VNb6Rb2Cl18 (R-3) by r2SCAN+U and HSE06 -> wavenumber of the most intense infrared band 219 cm-1, integrated IR intensity (strongest peak) 1049 km/mol, sum of IR intensities 3773 km/mol, highest LO frequency of the IR-active modes 350 cm-1
US2O9 (P-1) by r2SCAN -> wavenumber of the most intense infrared band 1188 cm-1, integrated IR intensity (strongest peak) 2557 km/mol, sum of IR intensities 9005 km/mol, highest LO frequency of the IR-active modes 1407 cm-1
AlF3 (Pm-3m) by r2SCAN -> wavenumber of the most intense infrared band 665 cm-1, integrated IR intensity (strongest peak) 872 km/mol, sum of IR intensities 1501 km/mol, highest LO frequency of the IR-active modes 814 cm-1
MoCa6O8 (I4/mmm) by r2SCAN+U and HSE06 -> wavenumber of the most intense infrared band 299 cm-1, integrated IR intensity (strongest peak) 2344 km/mol, sum of IR intensities 10614 km/mol, highest LO frequency of the IR-active modes 619 cm-1
KMnBr3 (Pnma) by r2SCAN+U+rVV10 and PBEsol+U -> wavenumber of the most intense infrared band 128 cm-1, integrated IR intensity (strongest peak) 187 km/mol, sum of IR intensities 564 km/mol, highest LO frequency of the IR-active modes 229 cm-1
MgGaAlTe2Se2 (C2) by r2SCAN+rVV10 and r2SCAN -> wavenumber of the most intense infrared band 259 cm-1, integrated IR intensity (strongest peak) 366 km/mol, sum of IR intensities 1903 km/mol, highest LO frequency of the IR-active modes 374 cm-1
PtIn6Ga2O8 (Fm-3m) by r2SCAN -> wavenumber of the most intense infrared band 357 cm-1, integrated IR intensity (strongest peak) 10838 km/mol, sum of IR intensities 12979 km/mol, highest LO frequency of the IR-active modes 567 cm-1
Sm2NiMnO6 (P21/c) by r2SCAN+U and HSE06 -> wavenumber of the most intense infrared band 452 cm-1, integrated IR intensity (strongest peak) 1187 km/mol, sum of IR intensities 8739 km/mol, highest LO frequency of the IR-active modes 689 cm-1
Sr3SiO5 (P4/ncc) by r2SCAN -> wavenumber of the most intense infrared band 900 cm-1, integrated IR intensity (strongest peak) 1211 km/mol, sum of IR intensities 5529 km/mol, highest LO frequency of the IR-active modes 993 cm-1
Ag3AuTe2 (I4132) by r2SCAN -> wavenumber of the most intense infrared band 83 cm-1, integrated IR intensity (strongest peak) 316 km/mol, sum of IR intensities 527 km/mol, highest LO frequency of the IR-active modes 180 cm-1
La2Ba2Se5 (Cmce) by r2SCAN+rVV10 and r2SCAN -> wavenumber of the most intense infrared band 163 cm-1, integrated IR intensity (strongest peak) 331 km/mol, sum of IR intensities 2307 km/mol, highest LO frequency of the IR-active modes 212 cm-1
Ti2Y2SiO9 (C2/m) by r2SCAN -> wavenumber of the most intense infrared band 509 cm-1, integrated IR intensity (strongest peak) 1310 km/mol, sum of IR intensities 17661 km/mol, highest LO frequency of the IR-active modes 1135 cm-1
Ca3La3B5O15 (P6_3mc) by r2SCAN -> wavenumber of the most intense infrared band 1201 cm-1, integrated IR intensity (strongest peak) 3856 km/mol, sum of IR intensities 21315 km/mol, highest LO frequency of the IR-active modes 1375 cm-1
RuAg2F6 (C2/m) by r2SCAN and HSE06 -> wavenumber of the most intense infrared band 560 cm-1, integrated IR intensity (strongest peak) 877 km/mol, sum of IR intensities 2530 km/mol, highest LO frequency of the IR-active modes 655 cm-1
neodymium metaphosphate (C222_1) by r2SCAN -> wavenumber of the most intense infrared band 1281 cm-1, integrated IR intensity (strongest peak) 1637 km/mol, sum of IR intensities 10594 km/mol, highest LO frequency of the IR-active modes 1365 cm-1
SnAg2TeS2 (Imm2) by r2SCAN+rVV10 and r2SCAN -> wavenumber of the most intense infrared band 351 cm-1, integrated IR intensity (strongest peak) 311 km/mol, sum of IR intensities 1141 km/mol, highest LO frequency of the IR-active modes 368 cm-1
TbCu(SO4)(OH)3 (Pnma) by r2SCAN and HSE06 -> wavenumber of the most intense infrared band 1092 cm-1, integrated IR intensity (strongest peak) 1338 km/mol, sum of IR intensities 8183 km/mol, highest LO frequency of the IR-active modes 3737 cm-1
HfSnO3 (R-3) by r2SCAN+rVV10 and r2SCAN -> wavenumber of the most intense infrared band 415 cm-1, integrated IR intensity (strongest peak) 2053 km/mol, sum of IR intensities 5420 km/mol, highest LO frequency of the IR-active modes 668 cm-1
AlInBa2O5 (Imma) by r2SCAN -> wavenumber of the most intense infrared band 777 cm-1, integrated IR intensity (strongest peak) 884 km/mol, sum of IR intensities 6137 km/mol, highest LO frequency of the IR-active modes 843 cm-1
Mg5B3O9F (Pnma) by r2SCAN -> wavenumber of the most intense infrared band 1217 cm-1, integrated IR intensity (strongest peak) 1223 km/mol, sum of IR intensities 11826 km/mol, highest LO frequency of the IR-active modes 1423 cm-1
In4AsP3 (Amm2) by r2SCAN+rVV10 and r2SCAN -> wavenumber of the most intense infrared band 297 cm-1, integrated IR intensity (strongest peak) 703 km/mol, sum of IR intensities 2865 km/mol, highest LO frequency of the IR-active modes 335 cm-1
Ga3InO6 (Cm) by r2SCAN -> wavenumber of the most intense infrared band 525 cm-1, integrated IR intensity (strongest peak) 849 km/mol, sum of IR intensities 6311 km/mol, highest LO frequency of the IR-active modes 811 cm-1
calcium carbodiimide (R-3m) by r2SCAN -> wavenumber of the most intense infrared band 2070 cm-1, integrated IR intensity (strongest peak) 3175 km/mol, sum of IR intensities 4283 km/mol, highest LO frequency of the IR-active modes 2221 cm-1
Cd(H2PO4)2·2H2O (P2_1/c) by r2SCAN+rVV10 and r2SCAN -> wavenumber of the most intense infrared band 2972 cm-1, integrated IR intensity (strongest peak) 5954 km/mol, sum of IR intensities 28955 km/mol, highest LO frequency of the IR-active modes 3393 cm-1